KZnP (P2_13, No. 198); r2SCAN; density: 3.14 g/cm³; energy above competing phases: 106 meV/atom; cohesive energy: 2.39 eV/atom
Hf3Zr3IrAl2 (P-62m); r2SCAN; energy above competing phases: 23 meV/atom; states at Fermi level: 1.02 per eV per atom
B2 ZrRu; PBEsol; phonon-limited resistivity at 300 K: 6.4 μΩ cm
wurtzite HgS (P63mc); HSE06; computed least direct gap: 0.44 eV; density: 7.44 g/cm³; energy above competing phases: -132 meV/atom; vs lab value: HgS (phase not stated): density = 8.09 g/cm³; HgS (α (cinnabar, hexagonal), P3121): band gap = 2.0 eV
BaPtZn4 (P-6m2, No. 187); r2SCAN+rVV10; width of the hyperbolic range of photon energy: 0.00 eV; chroma C*: 11; lightness L*: 86; redness a*: 0.00; yellowness b*: 11; least plasma energy over polarisations: 3.95 eV
SnGe2Se2Te (P3m1), (11-20) surface, 8.3 Å film; PBE; surface energy: 0.19 J/m²
YGaN2 (P3m1), -2.25% biaxial strain in the (11-20) plane; mBJ (remark: doubtful); hole mass (harmonic mean over directions): 2.463 m_e
potassium hexafluorovanadate(V) (KVF6) (R-3, No. 148); r2SCAN; computed band gap: 3.53 eV
hexagonal close-packed titanium, -1.6% (0001) biaxial strain; GFN1-xTB (tight binding); lowest optical phonon at the zone centre (negative if imaginary): 149.7 cm⁻¹
CsBi2ClF6 (C2/m, No. 12); r2SCAN; electronic permittivity: 3.15
Li3FePtO5 (C2/m, No. 12); r2SCAN+U; density: 6.28 g/cm³; energy above competing phases: 51 meV/atom
ReC2 (P6_3/mmc, No. 194), fixed ReB2 cell; PET-OMAD-S (machine-learned potential); lowest optical phonon at the zone centre (negative if imaginary): -193.1 cm⁻¹